{"formula": "CuIn2PSe2", "sg": "I-4m2", "case": "at 2 GPa", "xc": "r2SCAN", "volume [Å3/atom]": 24.3}
{"formula": "rhombohedral Ni₄In₂RhSbO₁₂", "sg": "R3", "xc": "r2SCAN+U", "volume [Å3/atom]": 10.9}
{"formula": "tetragonal ordered Sr₀.₂₅Ca₀.₇₅S", "sg": "P4/mmm", "case": "uniaxially strained by -1.5% along [110]", "xc": "PBEsol", "volume [Å3/atom]": 23.2}
{"formula": "monoclinic ZrMn₆Fe₆", "sg": "Cm", "xc": "r2SCAN", "volume [Å3/atom]": 13.7}
{"formula": "monoclinic ordered Sn₀.₂Si₀.₄Ge₀.₄", "sg": "Cm", "case": "at 0.5 gigapascals", "xc": "rev-vdW-DF2", "volume [Å3/atom]": 24.5}
{"formula": "monoclinic Ba₄RhAs", "sg": "P2₁/c", "xc": "r2SCAN", "volume [Å3/atom]": 45.3}
{"formula": "trigonal Ba₃Bi₂CdO₉", "sg": "P-3m1", "xc": "r2SCAN", "volume [Å3/atom]": 15.7}
{"formula": "CSe2", "sg": "Cmce", "xc": "r2SCAN+D3(BJ)", "remark": "doubtful: two programs disagree under rVV10", "volume [Å3/atom]": 28.9}
{"formula": "KCOF3", "sg": "P21/c", "xc": "r2SCAN", "volume [Å3/atom]": 13.7}
{"formula": "La2Ir", "sg": "Pnma", "xc": "r2SCAN", "volume [Å3/atom]": 28.3}
{"formula": "monoclinic SrPb₂SnTe₃S", "sg": "Pm", "case": "uniaxially strained by -2% along [100]", "xc": "PET-OMAD-S (machine-learned potential)", "volume [Å3/atom]": 31.9}
{"formula": "orthorhombic SrCaCu", "sg": "Cmcm", "xc": "r2SCAN", "volume [Å3/atom]": 33.9}
{"formula": "rhombohedral Li₄Ho₃TmS₈", "sg": "R-3m", "xc": "r2SCAN", "volume [Å3/atom]": 20.0}
{"formula": "orthorhombic Fe₃Pt₁₃", "sg": "Amm2", "xc": "r2SCAN", "volume [Å3/atom]": 14.9}
{"formula": "tetragonal Sr₂MgNi₃Ge₄", "sg": "P-4m2", "xc": "r2SCAN", "volume [Å3/atom]": 18.4}
{"formula": "AgZn2Al3", "sg": "Cmc21", "xc": "r2SCAN", "volume [Å3/atom]": 16.9}